Computed values

r²SCAN+rVV10 gives cubic Na3AgBr4 in Pm-3m, No. 221 a field gradient Vzz (Na) of -0.025 ×10²¹ V/m², a field gradient's asymmetry (Na) of 0.00, a quadrupole coupling size (Na) of 0.064 MHz, a highest NQR line (Na) of 0.032 MHz and a field gradient Vzz (Ag) of 0.00 ×10²¹ V/m². r²SCAN+rVV10 gives monoclinic CsThSe2F in P2_1/m, No. 11 a field gradient Vzz (Cs) of 1.62 ×10²¹ V/m², a field gradient's asymmetry (Cs) of 0.86, a quadrupole coupling size (Cs) of 0.134 MHz, a highest NQR line (Cs) of 0.026 MHz, a field gradient Vzz (Th) of 19.0 ×10²¹ V/m² and a field gradient's asymmetry (Th) of 0.99. r2SCAN predicts that orthorhombic MgRuCuGa in Pmmm, No. 47 has a field gradient Vzz (Mg) of 1.63 ×10²¹ V/m², a field gradient's asymmetry (Mg) of 0.16, a quadrupole coupling size (Mg) of 7.83 MHz, a highest NQR line (Mg) of 2.34 MHz, a field gradient Vzz (Ru) of -1.45 ×10²¹ V/m² and a field gradient's asymmetry (Ru) of 0.80. r2SCAN predicts that hexagonal Zr4C2BiAs in P-6m2, No. 187 has a field gradient Vzz (As) of -3.53 ×10²¹ V/m², a field gradient's asymmetry (As) of 0.00, a quadrupole coupling size (As) of 26.5 MHz and a highest NQR line (As) of 13.3 MHz. r2SCAN gives tetragonal LaSc5Al4 in P4/mmm, No. 123 a field gradient Vzz (La) of -15.2 ×10²¹ V/m², a field gradient's asymmetry (La) of 0.00, a quadrupole coupling size (La) of 75.6 MHz and a highest NQR line (La) of 16.2 MHz. r2SCAN gives tetragonal BaAuAlSn2 in I4mm, No. 107 a field gradient Vzz (Ba) of 5.24 ×10²¹ V/m², a field gradient's asymmetry (Ba) of 0.00, a quadrupole coupling size (Ba) of 29.9 MHz, a highest NQR line (Ba) of 15.0 MHz, a field gradient Vzz (Al) of -2.16 ×10²¹ V/m² and a field gradient's asymmetry (Al) of 0.00. r2SCAN predicts that Ir2S3 in R-3c has a field gradient Vzz (S) of -4.69 ×10²¹ V/m², a field gradient's asymmetry (S) of 0.11, a quadrupole coupling size (S) of 7.87 MHz and a highest NQR line (S) of 3.94 MHz. r²SCAN+rVV10 predicts that monoclinic Ba2MgAs2 in P2_1/c, No. 14 has a field gradient Vzz (Mg) of -0.40 ×10²¹ V/m², a field gradient's asymmetry (Mg) of 0.50, a quadrupole coupling size (Mg) of 1.95 MHz and a highest NQR line (Mg) of 0.558 MHz. r²SCAN+rVV10 gives monoclinic RbAcSnSe3 in P2_1/m, No. 11 a field gradient Vzz (Sn) of -11.8 ×10²¹ V/m² and a field gradient's asymmetry (Sn) of 0.09. r²SCAN+rVV10 gives rhombohedral Rb3TlCe3Se8 in R-3m, No. 166 a field gradient Vzz (Rb) of -4.38 ×10²¹ V/m², a field gradient's asymmetry (Rb) of 0.63, a quadrupole coupling size (Rb) of 14.1 MHz, a highest NQR line (Rb) of 7.52 MHz, a field gradient Vzz (Tl) of 0.64 ×10²¹ V/m² and a field gradient's asymmetry (Tl) of 0.00. r²SCAN+rVV10 gives Au2GaBr6 in C2/c a field gradient Vzz (Ga) of -6.42 ×10²¹ V/m², a field gradient's asymmetry (Ga) of 0.97, a quadrupole coupling size (Ga) of 26.5 MHz and a highest NQR line (Ga) of 15.2 MHz. r2SCAN predicts that rhombohedral HfTi4Se8 in R-3m, No. 166 has a field gradient Vzz (Hf) of 4.66 ×10²¹ V/m², a field gradient's asymmetry (Hf) of 0.00, a quadrupole coupling size (Hf) of 379 MHz and a highest NQR line (Hf) of 81.3 MHz. r2SCAN predicts that tetragonal Ce2TcNi3Si4 in P-4m2, No. 115 has a field gradient Vzz (Tc) of 2.41 ×10²¹ V/m², a field gradient's asymmetry (Tc) of 0.00, a quadrupole coupling size (Tc) of 7.51 MHz and a highest NQR line (Tc) of 1.25 MHz. r2SCAN predicts that monoclinic Ir3PdSi4 in Pm, No. 6 has a field gradient Vzz (Pd) of 8.21 ×10²¹ V/m², a field gradient's asymmetry (Pd) of 0.38, a quadrupole coupling size (Pd) of 131 MHz and a highest NQR line (Pd) of 38.3 MHz. r2SCAN predicts that orthorhombic La3AgSn2 in Pnma, No. 62 has a field gradient Vzz (Ag) of 13.7 ×10²¹ V/m² and a field gradient's asymmetry (Ag) of 0.01. r2SCAN predicts that tetragonal PdInGa5 in P4/mmm, No. 123 has a field gradient Vzz (Pd) of -1.85 ×10²¹ V/m², a field gradient's asymmetry (Pd) of 0.00, a quadrupole coupling size (Pd) of 29.6 MHz, a highest NQR line (Pd) of 8.87 MHz, a field gradient Vzz (In) of 6.75 ×10²¹ V/m² and a field gradient's asymmetry (In) of 0.00. r2SCAN predicts that monoclinic Ta4Nb2Au3C3 in C2/c, No. 15 has a field gradient Vzz (Nb) of 3.35 ×10²¹ V/m², a field gradient's asymmetry (Nb) of 0.10, a quadrupole coupling size (Nb) of 25.9 MHz and a highest NQR line (Nb) of 4.32 MHz. r²SCAN+rVV10 predicts that monoclinic RbK(OH)Br in P2_1/m, No. 11 has a field gradient Vzz (H) of 4.56 ×10²¹ V/m², a field gradient's asymmetry (H) of 0.00, a quadrupole coupling size (H) of 0.315 MHz, a highest NQR line (H) of 0.237 MHz, a field gradient Vzz (Br) of -1.99 ×10²¹ V/m² and a field gradient's asymmetry (Br) of 0.26. r2SCAN predicts that monoclinic Sc8Ag2Zn in C2/m, No. 12 has a field gradient Vzz (Ag) of -9.87 ×10²¹ V/m², a field gradient's asymmetry (Ag) of 0.43, a field gradient Vzz (Zn) of -0.84 ×10²¹ V/m², a field gradient's asymmetry (Zn) of 0.69, a quadrupole coupling size (Zn) of 2.48 MHz and a highest NQR line (Zn) of 0.690 MHz. r2SCAN predicts that orthorhombic Y2NiRh2 in Immm, No. 71 has a field gradient Vzz (Y) of -4.63 ×10²¹ V/m², a field gradient's asymmetry (Y) of 0.88, a field gradient Vzz (Ni) of 1.26 ×10²¹ V/m², a field gradient's asymmetry (Ni) of 0.56, a quadrupole coupling size (Ni) of 4.93 MHz and a highest NQR line (Ni) of 2.59 MHz. r2SCAN predicts that orthorhombic Ba2CuAg in Amm2, No. 38 has a field gradient Vzz (Cu) of 3.04 ×10²¹ V/m², a field gradient's asymmetry (Cu) of 0.76, a quadrupole coupling size (Cu) of 16.2 MHz, a highest NQR line (Cu) of 8.84 MHz, a field gradient Vzz (Ag) of 6.75 ×10²¹ V/m² and a field gradient's asymmetry (Ag) of 0.72. r2SCAN gives monoclinic Ag3In2Ga2 in C2/m, No. 12 a field gradient Vzz (In) of 9.39 ×10²¹ V/m², a field gradient's asymmetry (In) of 0.09, a quadrupole coupling size (In) of 175 MHz, a highest NQR line (In) of 29.2 MHz, a field gradient Vzz (Ga) of -5.78 ×10²¹ V/m² and a field gradient's asymmetry (Ga) of 0.37. r2SCAN gives Li6NICl2 in C2/m a field gradient Vzz (N) of 0.66 ×10²¹ V/m², a field gradient's asymmetry (N) of 0.32, a quadrupole coupling size (N) of 0.327 MHz, a highest NQR line (N) of 0.271 MHz, a field gradient Vzz (I) of -16.4 ×10²¹ V/m² and a field gradient's asymmetry (I) of 0.27. r2SCAN predicts that pyrite-type AuSb2 has a field gradient Vzz (Sb) of -2.70 ×10²¹ V/m², a field gradient's asymmetry (Sb) of 0.00, a quadrupole coupling size (Sb) of 35.5 MHz and a highest NQR line (Sb) of 10.6 MHz. r2SCAN gives orthorhombic LaRhO3 a field gradient Vzz (La) of -10.1 ×10²¹ V/m², a field gradient's asymmetry (La) of 0.39, a quadrupole coupling size (La) of 50.3 MHz, a highest NQR line (La) of 10.6 MHz, a field gradient Vzz (Rh) of -1.87 ×10²¹ V/m² and a field gradient's asymmetry (Rh) of 0.70. r²SCAN+rVV10 gives C12H16Br2 in P21/c a field gradient Vzz (Br) of 69.5 ×10²¹ V/m², a field gradient's asymmetry (Br) of 0.01, a quadrupole coupling size (Br) of 519 MHz and a highest NQR line (Br) of 260 MHz. r²SCAN+rVV10 predicts that NaBaAuSnS4 in I-4 has a field gradient Vzz (Na) of 1.71 ×10²¹ V/m², a field gradient's asymmetry (Na) of 0.00, a quadrupole coupling size (Na) of 4.31 MHz, a highest NQR line (Na) of 2.15 MHz, a field gradient Vzz (Ba) of -2.68 ×10²¹ V/m² and a field gradient's asymmetry (Ba) of 0.00. r2SCAN predicts that tetragonal Mn2Co2NiIrAl2 in P-4m2, No. 115 has a field gradient Vzz (Mn) of 1.57 ×10²¹ V/m², a field gradient's asymmetry (Mn) of 0.90, a quadrupole coupling size (Mn) of 12.5 MHz, a highest NQR line (Mn) of 3.36 MHz, a field gradient Vzz (Ni) of -0.06 ×10²¹ V/m² and a field gradient's asymmetry (Ni) of 0.00. r2SCAN predicts that Y4Ni3Pd in Pm has a field gradient Vzz (Pd) of 5.78 ×10²¹ V/m², a field gradient's asymmetry (Pd) of 0.90, a quadrupole coupling size (Pd) of 92.3 MHz and a highest NQR line (Pd) of 24.8 MHz. r2SCAN predicts that tetragonal MnRh4In3 in P4/mmm, No. 123 has a field gradient Vzz (Mn) of -0.24 ×10²¹ V/m², a field gradient's asymmetry (Mn) of 0.00, a quadrupole coupling size (Mn) of 1.91 MHz, a highest NQR line (Mn) of 0.572 MHz, a field gradient Vzz (Rh) of -0.68 ×10²¹ V/m² and a field gradient's asymmetry (Rh) of 0.63. r2SCAN gives orthorhombic VFeRuIr in Pmmm, No. 47 a field gradient Vzz (Ru) of 6.53 ×10²¹ V/m², a field gradient's asymmetry (Ru) of 0.93, a quadrupole coupling size (Ru) of 72.6 MHz and a highest NQR line (Ru) of 19.4 MHz. r2SCAN gives hexagonal Zr3Pd2In3 in P-62m, No. 189 a field gradient Vzz (Zr) of 5.79 ×10²¹ V/m², a field gradient's asymmetry (Zr) of 0.15, a quadrupole coupling size (Zr) of 24.6 MHz, a highest NQR line (Zr) of 7.35 MHz, a field gradient Vzz (Pd) of 5.33 ×10²¹ V/m² and a field gradient's asymmetry (Pd) of 0.00.